{"compound": "orthorhombic UP₂O₇", "space_group": "No. 33", "method": "r2SCAN+U", "energy above the convex hull [meV atom⁻¹]": 0.0, "density ρ [g/cm^3]": 5.19}
{"compound": "hexagonal LaVSn₃", "space_group": "No. 194", "method": "DFT (r2SCAN)", "CIELAB lightness L*": 81, "color coordinate a*": -4, "color parameter b*": 3, "CIE 1976 a,b chroma": 5}
{"compound": "hexagonal BaPtTe (11-20)", "space_group": "No. 194", "system": "slab thickness = 4.6 Å", "method": "HSE12", "surface electron affinity [eV]": 2.49}
{"compound": "BaEu(OH)2Cl2", "space_group": "P3m1", "method": "DFT (r2SCAN)", "main component V_zz of the EFG tensor at Ba [×10²¹ V/m²]": 9.18, "η_Q(Ba)": 0.00, "Ba quadrupolar coupling constant C_Q (absolute value) [MHz]": 52.4, "highest ν_NQR(Ba) [MHz]": 26.2, "main component V_zz of the EFG tensor at Eu [×10²¹ V/m²]": 14.6, "η_Q(Eu)": 0.00}
{"compound": "Ba(IO3)2", "space_group": "C2/c", "method": "DFT (r2SCAN)", "shear modulus [GPa]": 16.6, "Young's modulus (Y) [GPa]": 41.0, "ν": 0.23, "density ρ [g/cm^3]": 4.81, "bulk modulus B [GPa]": 22.8, "A_U": 2.5, "expt.": "density = 5.23 g/cm³ (293 K)"}
{"compound": "cubic DyPo", "space_group": "No. 225", "method": "r2SCAN+rVV10", "CIELAB lightness L*": 54, "color coordinate a*": 23, "color parameter b*": 4, "CIE 1976 a,b chroma": 24}
{"compound": "LaCoN3", "space_group": "C2/m", "system": "Fe substituting for Co, 25% Fe", "method": "PBEsol+SOC", "total spin magnetic moment of the cell [Bohr magnetons]": 0.999, "largest single-site spin moment (m_max) [Bohr magnetons]": 0.959, "highest atom-resolved orbital moment m_L in absolute value [Bohr magnetons]": 0.065}
{"compound": "Cu2Mg2CdNiV4O16", "space_group": "C2/m", "method": "r2SCAN+U", "total magnetic moment per atom [Bohr magnetons per atom]": 0.00}
{"compound": "tetragonal Ba₂IrO₄", "space_group": "No. 139", "system": "biaxially strained by +0.5% in the (110) plane", "method": "hybrid DFT (HSE06)", "mean atomic volume [Å³/atom]": 15.2}
{"compound": "CaSn2O5", "space_group": "C2/c", "method": "rigid-ion Morse (force field)", "mean atomic volume [Å³/atom]": 14.2}
{"compound": "monoclinic Li₂SnMg₂Te₄", "space_group": "No. 12", "method": "DFT (r2SCAN)", "lowest ω_opt(Γ) (< 0 if imaginary) [cm-1]": 22.13}
{"compound": "orthorhombic MgZn₃O₄", "space_group": "No. 65", "system": "uniaxially strained by -3.6% along [100]", "method": "rigid-ion Morse (force field)", "strain energy per atom [meV atom⁻¹]": 11.38, "σ (uniaxial, tension positive) [GPa]": -11.34}